{"formula": "N2O", "sg": "Pnma", "case": "+1.12% shear strain between [001] and [100]", "xc": "r2SCAN+D3(BJ)", "remark": "doubtful", "hole effective mass (harmonic mean over directions) [m0]": 7.315}
{"formula": "SrGaAlTe₄", "sg": "P4/nbm", "xc": "r²SCAN", "hole effective mass (harmonic mean over directions) [m0]": 0.554}
{"formula": "Al₂NP", "sg": "Pmma", "xc": "rev-vdW-DF2", "remark": "doubtful: the cells may differ in a second way, such as a distortion that only some of them made, so their differences needn't come from the stated change", "hole effective mass (harmonic mean over directions) [m0]": 0.153}
{"formula": "CuAu-type copper gallium sulfide", "xc": "r²SCAN", "hole effective mass (harmonic mean over directions) [m0]": 0.431, "experimental value": "CuGaS2 (phase not stated): hole mass = 0.69 m_e (average)"}
{"formula": "HgZn2Te3", "sg": "Imm2", "xc": "LDA", "hole effective mass (harmonic mean over directions) [m0]": 0.116, "Voigt–Reuss–Hill shear modulus [GPa]": 21.81, "Hill-averaged Young's modulus [GPa]": 57.42, "ν_H": 0.316, "aggregate compressional wave velocity V_P [km/s]": 3.469}
{"formula": "Lu₂BiPO₆", "sg": "R3m", "xc": "AK13", "remark": "doubtful", "hole effective mass (harmonic mean over directions) [m0]": 7.760}
{"formula": "H₄MnAs₃NS₆", "sg": "R3", "xc": "GGA-PBEsol", "hole effective mass (harmonic mean over directions) [m0]": 1.251, "largest atomic spin magnetic moment [μ_B]": 4.164}